Formula  Space group  Functional  Resistivity–mean free path product along the worst axis [×10⁻¹⁶ Ω m²]
rhombohedral Y8GeP3Se4  R-3m  r²SCAN  25.0